r2SCAN+rVV10 predicts that NpO$_2$F$_2$ (R-3m) has a ΔE$_f$ of -3.24 eV/atom.
r2SCAN predicts that LaY$_3$Pt$_8$ (P3m1) has a ΔE$_f$ of -1.10 eV/atom.
LAK predicts that Ga2BAlN3P (Pm) (remark: doubtful: it includes the strain energy of another functional's geometry) has a ΔE$_f$ of -0.73 eV/atom.
r2SCAN predicts that Ca2Al2O5 (Fmmm) has a ΔE$_f$ of -3.28 eV/atom. In the lab, Ca2Al2O5 (phase not stated) shows a formation enthalpy of -707 kcal/mol (298 K).
optB86b-vdW gives Ti$_2$Co$_4$IrPt (P4/mmm) (remark: doubtful: it includes the strain energy of another functional's geometry) a ΔE$_f$ of -0.50 eV/atom.
r2SCAN gives Y6NiAs2 (P-62m) a ΔE$_f$ of -0.81 eV/atom.
r2SCAN, corrected for spin-orbit coupling gives β-UO$_3$ a ΔE$_f$ of -3.20 eV/atom. Measurements on it find a formation enthalpy of -3.161 eV/atom (β).
r2SCAN+rVV10 gives Fr$_3$Cl$_2$F (P-3m1) a ΔE$_f$ of -2.40 eV/atom.
r2SCAN gives Sr$_2$Pb$_3$O$_8$ (C2/m) a ΔE$_f$ of -1.72 eV/atom.
MACE-MPA-0 (machine-learned potential) gives Co$_7$Ge$_3$ (C2/m) a ΔE$_f$ of -0.10 eV/atom.
r2SCAN gives MoO2-type TcO$_2$ a ΔE$_f$ of -1.67 eV/atom. As measured, it has a formation enthalpy of -433 kJ/mol (monoclinic).
r2SCAN gives ErTmO2(CN2) (P3m1) a ΔE$_f$ of -2.47 eV/atom.